Simulation summary

Pt3P2S8 (space group No. 164); DFT-HSE06; calculated band gap 3.18 eV
bixbyite In2O3 (space group Ia-3), Si on In's site next to a vacancy of O; DFT-HSE06; binding energy (positive if they attract) (Si_In(+1) + v_O(+2) → Si_In–v_O(+3)) 0.57 eV
Ag2BaGeSe3S (space group No. 1); r2SCAN+rVV10; distance to the next valence band 1.59 eV
Sr3Cu3P4O16 (space group No. 15); r2SCAN+U; energy above hull 0.0 meV/atom; density 4.02 g/cm³
Co4VTi5 (space group No. 123); DFT-r2SCAN; elastic constant (C11) 248 GPa; elastic constant (C12) 87.2 GPa; elastic constant (C13) 97.3 GPa; elastic constant (C33) 257 GPa; elastic constant (C44) 70.9 GPa; elastic constant (C66) 68.0 GPa
HfZn4GeO8 (space group No. 12); DFT-r2SCAN; formation energy -2.13 eV/atom
Y4SeTe2 (space group No. 166); DFT-HSE06; volume 28.8 Å³/atom
ScY3O6 (space group No. 36), O-site F, Wyckoff position 8b at (0.16, 0.01, 0.27), most favourable chemical potential limit for the defect; r2SCAN with HSE06 band edges (remark: further charges may be stable); formation energy with Fermi level in mid gap -1.65 eV
Ti2NbHfC4 (space group No. 8), (0 1 0) facet, 7.8 Å thick film; DFT-HSE06; density of states within about 0.2 eV of the Fermi level 0.189 states/eV per atom
AlGaP2 (space group No. 12); DFT-r2SCAN; lowest optical phonon at the zone centre (negative if imaginary) 80.00 cm⁻¹; mean lattice thermal conductivity at 300 K 34.72 W/(m K); mean lattice thermal conductivity at 300 K with a single isotope of each element 35.71 W/(m K)
AsP5 (space group No. 8), interstitial H atom; r2SCAN+rVV10 with HSE06 band edges; transition level above valence band (+1/-1) 0.42 eV; transition level below conduction band (+1/-1) 0.36 eV
CuLaBaTe2S (space group No. 63); r2SCAN+rVV10; mean Bader charge (Ba) 1.43 e; mean Bader charge (La) 1.75 e; mean Bader charge (Cu) 0.26 e; mean Bader charge (Te) -1.09 e; mean Bader charge (S) -1.25 e